Calculated properties

formula & symmetry & method & result \\
\hline
2H-tungsten disulfide & - & r2SCAN+rVV10 & rms displacement of W along c at 298 K 0.080 angstrom; √⟨u_⊥c²⟩ of W at 298 K 0.056 angstrom; rms displacement of S along c at 298 K 0.084 angstrom; √⟨u_⊥c²⟩ of S at 298 K 0.070 angstrom \\
Rb3CeAc2S6 & C2/m & r2SCAN+rVV10 & rms displacement u_rms of Rb along [100] at T = 298 K 0.140 angstrom; √⟨u_b²⟩ of Rb at 298 K 0.139 angstrom; rms displacement of Rb along c at 298 K 0.120 angstrom; rms displacement u_rms of Ce along [100] at T = 298 K 0.086 angstrom; √⟨u_b²⟩ of Ce at 298 K 0.086 angstrom; rms displacement of Ce along c at 298 K 0.103 angstrom \\